Simulation summary

Formula  Method  Result
PbHfO3–LaSc0.25Y0.75O3 heterointerface, pseudomorphic on PbHfO3(001)  a dielectric-dependent hybrid with spin–orbit coupling  valence band offset (first layer relative to the second layer) 0.709 eV; calculated E_g(first layer) 3.484 eV; calculated E_g(second layer) 6.707 eV
LaScO3–PbHfO3 heterointerface, pseudomorphic on BiLuO3(001)  a dielectric-dependent hybrid with spin–orbit coupling  valence band offset (first layer relative to the second layer) -0.702 eV; calculated E_g(first layer) 5.973 eV; calculated E_g(second layer) 3.066 eV
CdTe/In0.9375Al0.0625Sb on InSb(110)  HSE06 with spin–orbit coupling  valence band offset (first layer relative to the second layer) -0.700 eV; calculated E_g(first layer) 1.267 eV; calculated E_g(second layer) 0.147 eV
Sr0.5Pb0.5ZrO3/PbHfO3 on Ba0.5Ca0.5SnO3(001)  a dielectric-dependent hybrid with spin–orbit coupling  valence band offset (first layer relative to the second layer) 0.066 eV; calculated E_g(first layer) 4.145 eV; calculated E_g(second layer) 3.445 eV
InAsSb (Sb content 31.25%)–InAsSb (Sb content 12.5%) heterointerface, pseudomorphic on InAs(001)  HSE06 with spin–orbit coupling  valence band offset (first layer relative to the second layer) 0.207 eV
SiGe (Ge content 87.5%)–Al0.625Ga0.375As0.875P0.125 heterointerface, pseudomorphic on Ge(110)  HSE06 with spin–orbit coupling  valence band offset (first layer relative to the second layer) 0.986 eV; calculated E_g(first layer) 0.767 eV; calculated E_g(second layer) 1.967 eV